First-principles data

According to DFT (r2SCAN), Ni3 Pt1 V2 (Pmm2, No. 25) has a states at Fermi level with spin-orbit coupling of 0.75 per eV per atom and a cohesive energy with spin-orbit coupling of 5.01 eV/atom.
At the DFT (r2SCAN) level, MoIr5Al4 (P4/mmm) shows a states at Fermi level with spin-orbit coupling of 0.17 per eV per atom.
At the r2SCAN+rVV10 level, AsTe2 (C2/m) shows a states at Fermi level with spin-orbit coupling of 0.36 per eV per atom.
At the DFT (r2SCAN) level, Ge1 Pd5 Sb1 (P4/mmm, No. 123) shows a states at Fermi level with spin-orbit coupling of 0.38 per eV per atom.
At the DFT (r2SCAN) level, CsPtSn2 (Cmcm) shows a states at Fermi level with spin-orbit coupling of 0.45 per eV per atom.
At the DFT (r2SCAN) level, B1 Hf1 Rh1 Ru2 (P4/mmm, No. 123) shows a states at Fermi level with spin-orbit coupling of 0.33 per eV per atom and a cohesive energy with spin-orbit coupling of 6.56 eV/atom.
At the DFT (r2SCAN) level, HfPdAs (I4/mmm) shows a states at Fermi level with spin-orbit coupling of 0.35 per eV per atom.
At the DFT (r2SCAN) level, MgTiAuIn (P4mm) shows a states at Fermi level with spin-orbit coupling of 0.37 per eV per atom.
At the DFT (r2SCAN) level, Mo13 P9 U1 (P-6m2, No. 187) shows a states at Fermi level with spin-orbit coupling of 0.46 per eV per atom.
At the r2SCAN+rVV10 level, Co2 Hf1 Te3 (P2$_{1}$/m, No. 11) shows a states at Fermi level with spin-orbit coupling of 0.35 per eV per atom.
According to DFT (r2SCAN), P1 Sc8 Se3 Te3 (R-3m, No. 166) has a states at Fermi level with spin-orbit coupling of 0.43 per eV per atom.
According to DFT (r2SCAN), Ir1 Ni6 V1 (Amm2, No. 38) has a states at Fermi level with spin-orbit coupling of 0.97 per eV per atom and a cohesive energy with spin-orbit coupling of 4.93 eV/atom.
At the DFT (r2SCAN) level, Ni2 Pt2 W1 (C2/m, No. 12) shows a states at Fermi level with spin-orbit coupling of 0.65 per eV per atom and a cohesive energy with spin-orbit coupling of 5.61 eV/atom.
At the r2SCAN+rVV10 level, Cu2 Na2 Te4 Ti1 (C2/m, No. 12) shows a states at Fermi level with spin-orbit coupling of 0.14 per eV per atom.
According to DFT (r2SCAN), Ir3 P1 Y1 (I4mm, No. 107) has a states at Fermi level with spin-orbit coupling of 0.54 per eV per atom and a cohesive energy with spin-orbit coupling of 6.19 eV/atom.
According to r2SCAN+rVV10, PdVTe6 (P-1) has a states at Fermi level with spin-orbit coupling of 0.42 per eV per atom.